First-principles data

Task: estimate the r²SCAN result for TiCoCuIn [F-43m].
Answer: magnetization M 0.00 μ_B/atom

Q: What does r2SCAN+U give for AgCr3O8 [C2/m] (at 600 K)?
A: The ω at 50% κph accumulation (100 nm grains) is 86 cm-1 and the ω at 90% κph accumulation (100 nm grains) is 345 cm-1.

Q: What does r2SCAN+rVV10 with HSE06 band edges give for a film of ZrSiSe (001) (P4/nmm) on YCuO2 (10-10) (P63/mmc) (remark: this method failed a lab check: a barrier's change between two metals on one substrate)?
A: The ΦBn is 1.87 eV and the ΦBp is 2.06 eV.

Task: estimate the r2SCAN, of the electrons alone, at long wavelengths result for Li2MgHfNb2W3O18 [P3].
Answer: refractive index anisotropy (Δn) 0.053 and n 2.212

Q: What does r²SCAN give for antiperovskite Co3PdN?
A: The shear modulus G is 86 GPa.

Task: estimate the r²SCAN result for La3CrC3 [Cmcm].
Answer: theoretical electronic band gap 0.00 eV

Task: estimate the r²SCAN result for TlZnRuF6 [Imma].
Answer: per-atom electron population of the occupied Ru(4d) states 6.0, centre of gravity of the occupied Ru 4d states with respect to the top of the valence band -2.42 eV, per-atom electron population of the occupied F(2p) states 5.6 and centre of gravity of the occupied F 2p states with respect to the top of the valence band -5.62 eV

Task: estimate the r2SCAN+rVV10 result for the Au (100) (Fm-3m)/LaTe (100) (Fm-3m) interface.
Answer: interfacial work of separation 1.85 J/m², minimum interfacial distance 2.89 Å and Φ(Au) − Φ(LaTe) 2.42 eV

Q: What does HSE give for electrons in Sb8Se9S3 [P-1]?
A: The thermoelectric power at 300 K and a carrier density of 1e+18 cm⁻³ is -495 uV/K, the thermoelectric power at 300 K and a carrier density of 1e+19 cm⁻³ is -299 uV/K, the thermoelectric power at 300 K and a carrier density of 1e+20 cm⁻³ is -123 uV/K and the thermoelectric power at 300 K and a carrier density of 1e+21 cm⁻³ is -21 uV/K.

Q: What does r²SCAN give for Pt2CuIn [P4/mmm]?
A: The shear modulus G is 68 GPa and the elastic modulus is 183 GPa.

Task: estimate the r²SCAN result for ullmannite-type BiIrTe (at 300 K).
Answer: cubic anharmonic force as a percentage of the harmonic force at classical thermal displacements 13, percent 4-phonon contribution to τ⁻¹ of heat-carrying phonons 4 and percentage of κ_lat carried by phonon coherences 0.00

Task: estimate the r²SCAN result for SrAuF6 [P-1].
Answer: K0 47 GPa